Simulation summary

| Crystal | Space group | Functional | Result |
|---|---|---|---|
| WRu2 | Fd-3m | DFT-PBE | unit cell volume (Z = 8) 359.3 Å³; volume per atom 14.97 Å³ |
| RbCdCo2Br8 | R-3 | r²SCAN+U+rVV10 | unit cell volume (hexagonal axes) 1071 Å³; number of atoms in the cell 36 |
| YCuS2 | P-421m | DFT-r2SCAN | unit cell volume 164.2 Å³; number of atoms in the cell 8 |
| rock-salt YBi | Fm-3m | vdW-DF-cx | unit cell volume (8 atoms) 244.6 Å³ |